Computed values

r2SCAN meta-GGA predicts that RuCo2Al3 in No. 123 has a cell volume (Z = 1) of 72.41 Å³.
r2SCAN meta-GGA predicts that In4GaN5 in I4/m has a cell volume of 241.3 Å³, a number of formula units Z of 2 and a volume per atom of 12.06 Å³.
r2SCAN meta-GGA gives Ti3Mo3Re in No. 62 a cell volume of 433.4 Å³ and a number of atoms in the cell of 28.
r2SCAN meta-GGA gives Li2SrPH in Cmcm a cell volume (Z = 4) of 326.3 Å³.
PET-OMat-S (machine-learned potential) gives Hf2ZrNi3Ga3 in Amm2 a cell volume of 280.2 Å³, a number of atoms in the cell of 18 and a volume per atom of 15.57 Å³.
PET-OMat-S (machine-learned potential) predicts that stannite Cu2ZnGeSe4 in I-42m has a cell volume of 360.7 Å³ and a number of formula units Z of 2.
DFT-LDA gives Ti3VSi8 in C222 a cell volume of 316.7 Å³ and a number of atoms in the cell of 24.
DFT (PBE) gives TaWSi4 in No. 65 a cell volume (12 atoms) of 170.6 Å³.
DFT (PBEsol) predicts that La6TiNbBi10 in P-31m has a cell volume of 515.4 Å³ and a number of atoms in the cell of 18.
DFT (PBEsol) predicts that TeMoO6 in No. 127 has a cell volume of 208.2 Å³, a number of formula units Z of 2 and a volume per atom of 13.01 Å³.
r2SCAN meta-GGA gives Tm5Pb3Ge in No. 12 a cell volume (Z = 4) of 970.2 Å³ and a volume per atom of 26.95 Å³.
DFT-LDA gives InGa2ScN4 in No. 111 a cell volume (8 atoms) of 101.2 Å³.
r2SCAN meta-GGA gives Zn4Sn3RuP16O48 in No. 1 a cell volume of 936.0 Å³ and a number of atoms in the cell of 72.
revPBE gives cubic perovskite PbHfO3 a cell volume of 73.47 Å³, a number of formula units Z of 1 and a volume per atom of 14.69 Å³.
r2SCAN+U+rVV10 predicts that FeAl2I8 in C2/m has a cell volume of 847.9 Å³ and a number of atoms in the cell of 22.
DFT (PBE) gives VOF in No. 187 a cell volume of 36.57 Å³ and a number of atoms in the cell of 3.